First-principles data

amorphous Si40N40O20, substitutional La on the Si site (La_Si), mean of the individual site values by HSE06 hybrid DFT (remark: this method missed its lab check in oxides; a learned potential made the glass) → vertical trap level above the valence band edge for q = 0 → -1 2.08 eV, vertical transition level (0 → -1), depth below the conduction band minimum 2.70 eV
amorphous Al2O3, Mg on Al's site, mean over sites by HSE06 hybrid DFT (remark: this method missed its lab check; a learned potential made the glass; only 3 of 6 sites gave a value) → vertical trap level above the valence band edge for q = 0 → -1 2.73 eV, vertical transition level (0 → -1), depth below the conduction band minimum 2.81 eV
amorphous La20Al20O60, substitutional vanadium on the Al site, mean of the individual site values by HSE06 hybrid DFT (remark: this method missed its lab check; a learned potential made the glass) → vertical trap level above the valence band edge for q = +2 → +1 3.20 eV, vertical transition level (+2 → +1), depth below the conduction band minimum 2.07 eV, vertical trap level above the valence band edge for q = +1 → +2 0.33 eV, vertical transition level (+1 → +2), depth below the conduction band minimum 4.94 eV, vertical trap level above the valence band edge for q = +1 → 0 4.36 eV, vertical transition level (+1 → 0), depth below the conduction band minimum 0.91 eV
amorphous Ta28.57O71.43, substitutional Br on the O site (Br_O), mean of the individual site values by HSE06 hybrid DFT (remark: this method missed its lab check; a learned potential made the glass; only 2 of 6 sites gave a value) → vertical trap level above the valence band edge for q = -1 → 0 3.32 eV, vertical transition level (-1 → 0), depth below the conduction band minimum 1.63 eV
amorphous Ga40O60, substitutional Cl on the O site (Cl_O), mean of the individual site values by HSE06 hybrid DFT (remark: this method missed its lab check; a learned potential made the glass; only 1 of 6 sites gave a value) → vertical trap level above the valence band edge for q = 0 → +1 2.58 eV, vertical transition level (0 → +1), depth below the conduction band minimum 1.14 eV
amorphous Te33.33O66.67, substitutional F on the O site (F_O), mean of the individual site values by HSE06 hybrid DFT (remark: this method missed its lab check; a learned potential made the glass) → vertical trap level above the valence band edge for q = 0 → +1 0.45 eV, vertical transition level (0 → +1), depth below the conduction band minimum 3.47 eV, vertical trap level above the valence band edge for q = 0 → -1 3.22 eV, vertical transition level (0 → -1), depth below the conduction band minimum 0.70 eV
amorphous Hf12.5Al25O62.5, substitutional B on the Al site (B_Al), mean of the individual site values by HSE06 hybrid DFT (remark: this method missed its lab check; a learned potential made the glass; only 2 of 6 sites gave a value) → vertical trap level above the valence band edge for q = +1 → 0 2.47 eV, vertical transition level (+1 → 0), depth below the conduction band minimum 3.39 eV